Simulation summary

formula	space group	case	method	result
Ti4MoGa3	No. 139	-	r2SCAN	average Bader volume per Ti atom 11.2 Å^3; average Bader volume per Mo atom 21.2 Å^3; average Bader volume per Ga atom 19.4 Å^3
C11H14AuCl4NOS	No. 2	-	r²SCAN+rVV10	electron effective mass at 30° from [111] 13 m₀; electron effective mass at 5° from [1−10] 44 m₀
inverse perovskite La3InN	-	-	r2SCAN	maximum phonon energy 44 meV
Fe2Pt5Ge	No. 55	-	r2SCAN	atomic volume 14.6 Å3/atom
Ca3Pt4Si4	No. 71	(010)-oriented surface, Ca3Pt4Si4 termination above Ca3Pt4Si4	r2SCAN	outward relaxation of surface Ca atoms relative to the slab center -0.14 Å
ordered Hg0.25Zn0.75S0.25Te0.75	No. 38	(010)-oriented surface, 8.5 Å thick	PBEsol	CBM depth below vacuum 4.82 eV
Zr9Mo4Ru	P63/mmc	-	r2SCAN	maximum ρλ over the transport axes 26.0 ×10⁻¹⁶ Ω m²
Hf4VN4	No. 87	(100)-oriented surface, 3.4 Å thick	r²SCAN+SOC	total magnetic moment per atom 0.33 μB/atom
CuAu7Ga2Sb2	No. 139	-	r2SCAN	average interband ε₂ between 800 and 2500 nm 54
Cu2NiPS4	No. 82	-	r2SCAN	ratio of bulk to shear moduli (K/G) 2.72; longitudinal speed of sound 5.56 km/s; shear-wave speed cs 2.76 km/s; Debye velocity 3.10 km/s; Debye temp. 359 K; amorphous limit of the lattice thermal conductivity 0.94 W/m·K
MnO2	No. 186	-	r²SCAN+U+rVV10 shifted to the HSE06 gap	direct absorption edge (α = 1 μm⁻¹) 3.47 eV; theoretical onset–gap separation (E_onset − E_gap) 0.16 eV; direct absorption edge (α = 10 μm⁻¹) 3.81 eV; direct optical absorption coefficient α at λ = 589 nm 0.00 per μm; limiting efficiency of a 0.5-micrometre-thick solar cell based on the direct absorption spectrum 1.3 %
SnIrSe	No. 14	evaluated at temperature T = 300 K	r2SCAN	lattice thermal conductivity κL in the a direction 14 W/m·K; lattice thermal conductivity along the b axis 14 W/m·K; κL,c 14 W/m·K